Calculated properties

Within r2SCAN+rVV10, amorphous Si₀.₄₄Al₀.₃₃Ca₀.₂₃OxNy (N/(N+O) = 0.5) (remark: a learned potential made the glass) is found to have a mass density (ρ) of 2.96 g/cc.
cubic VFe₄Au (F4̄3m) was studied in r2SCAN, where its V_zz(V) equals 0.00 ×10²¹ V/m², its V_zz(Fe) equals -9.57 ×10²¹ V/m², its EFG asymmetry parameter η at the Fe site equals 0.00 and its V_zz(Au) equals 0.00 ×10²¹ V/m².
Within r2SCAN shifted to the HSE06 gap + SOC, tetragonal LiBe₂AlTe₄ (I4̄2m) is found to have a static refractive index n(0) of 2.55, a high-frequency dielectric constant of 6.48, a n at 589 nm of 2.72, a long-wavelength Δn of 0.022, a refractive-index anisotropy at 589 nm of 0.028 and an energy at which direct absorption first reaches 1 per micrometre of 3.32 eV.
Within r2SCAN, monoclinic Sc₂CuC₂ (C2/m) is found to have a volume of 13.8 Å³/atom.
tetragonal Ti₄IrAu (P4/mmm) was studied in r2SCAN, where its total DOS at the Fermi energy calculated with SOC equals 0.47 per eV per atom.
CaSbF5 (P21/c) was studied in r2SCAN, where its energy above hull (E_hull) equals 14 meV/atom, its atomisation energy per atom equals 4.51 eV atom⁻¹, its calculated density equals 4.20 g/cc and its energy of formation including the spin-orbit interaction equals -3.216 eV atom⁻¹.
Within r2SCAN+rVV10, orthorhombic CsAuPaS₃ (Cmcm) is found to have an absolute value of the spin moment μ_S at the Pa site (SOC included) of 0.85 Bohr magnetons.
HfZr2Ni4Bi2Sb2 (I-42m) was studied in HSE06, where its calculated lowest direct bandgap equals 1.38 eV, its calculated band gap with SOC equals 0.52 eV and its calculated direct band gap with SOC equals 1.30 eV.
The (110) surface of L12 ScIr3 (Pm-3m) was studied in r2SCAN+rVV10, where its surface energy σ equals 2.89 J m-2.
Within r2SCAN+U, triclinic Mn₇F₁₈ (P1̄) is found to have a spontaneous magnetization of 0.96 T.
Ir-193 Moessbauer spectrometry of cubic TiFeRuIr (F4̄3m) was studied in r2SCAN, where its Ir Mössbauer isomer shift with respect to iridium metal equals 0.90 mm/s and its Ir quadrupole splitting equals 0.00 mm/s.
trigonal ordered Cs₀.₅Rb₀.₅AgTe (P3̄m1) was studied in SevenNet-0+D3(BJ) (machine-learned potential) (remark: without LO-TO splitting), where its top zone-centre optical mode equals 134 1/cm.
Sr on Ag's site in Rb2Ag4S3 (C2/m) (site 4i at 0.48 0 0.87) was studied in DD-RSH-CAM, where its transition level ε(+/0) measured from the VBM equals 1.37 eV and its donor ionization energy (+/0) equals 0.02 eV.
orthorhombic Mo₂Fe₃B₂ (Cmmm) was studied in r2SCAN, where its 450 nm reflectance equals 52 %, its 550 nm reflectance equals 55 %, its 633 nm reflectance equals 56 % and its 650 nm reflectance equals 57 %.
Within PBEsol, hexagonal BaBeGe (P6₃/mmc) is found to have a formation enthalpy of -0.30 eV atom⁻¹.
Within r2SCAN, hexagonal Zr₆IrSe₂ (P6̄2m) is found to have a V_zz(Se) of -4.72 ×10²¹ V/m² and an EFG asymmetry parameter η at the Se site of 0.00.
A Ga dopant on a Si site next to a Ga dopant on a Si site in zinc-blende Si₀.₅Ge₀.₅ (alloy with ordered site occupancy) was studied in HSE06, where its association energy (positive means attraction) for Ga(Si)′ + Ga(Si)′ + 2 h⁺ -> (Ga(Si)-Ga(Si))× equals 0.10 eV, its association energy (positive means attraction) for Ga(Si)′ + Ga(Si)′ + h⁺ -> (Ga(Si)-Ga(Si))′ equals 0.00 eV and its association energy (positive means attraction) for Ga(Si)′ + Ga(Si)′ -> (Ga(Si)-Ga(Si))′′ equals -0.31 eV.
Li3Mn2NpSe6 (C2/m) was studied in r2SCAN, where its absolute value of the spin moment μ_S at the Mn site (SOC included) equals 4.23 Bohr magnetons, its absolute value of the spin moment μ_S at the Np site (SOC included) equals 2.97 Bohr magnetons and its net μ_spin (SOC) equals 11.88 μB per formula unit.
orthorhombic Ru₂ZnAl₃ (Cmmm) was studied in vdW-DF3-opt1, where its calculated bandgap equals 0.00 eV.
Sc5CS5 (C2/m) was studied in r2SCAN, where its formation enthalpy equals -1.96 eV atom⁻¹.
Within PBEsol, the (101) surface of Zr4AuAs (P4/mcc) (6.3 Å film) is found to have a surface energy σ of 1.77 J m-2.
Ba2GaAsTe5 (Pnma) was studied in r2SCAN+rVV10 shifted to the HSE06 gap, where its static refractive index n(0) equals 2.97, its high-frequency dielectric constant equals 8.82, its n at 589 nm equals 3.70, its long-wavelength Δn equals 0.107, its refractive-index anisotropy at 589 nm equals 0.599 and its energy at which direct absorption first reaches 1 per micrometre equals 1.82 eV.
Within r2SCAN, tetragonal YZrRh₂ (P4/mmm) is found to have a Re ε_r at 633 nm wavelength of -1.4 and an imaginary dielectric function ε_2(633 nm) of 13.
monoclinic Na₄AuI₂Cl (P2/m) was studied in r2SCAN, where its volume equals 29.0 Å³/atom.